Ta₂RhSe₆ (space group C2/m) by r2SCAN+rVV10 → convex hull distance ΔE_hull 80 meV/atom, cohesive energy (E_coh) 5.06 eV atom⁻¹, total density of states (TDOS) at EF 0.27 per eV per atom, bare linear specific-heat coefficient γb 5.67 mJ/(mol K²), crystallographic density Dx 7.90 g/cc, spin-orbit-corrected formation energy per atom -0.756 eV atom⁻¹
La2Sc2O (space group P4/mmm) by DFT-r2SCAN → convex hull distance ΔE_hull 3 meV/atom, cohesive energy (E_coh) 5.03 eV atom⁻¹, total density of states (TDOS) at EF 0.65 per eV per atom, bare linear specific-heat coefficient γb 7.60 mJ/(mol K²), crystallographic density Dx 5.27 g/cc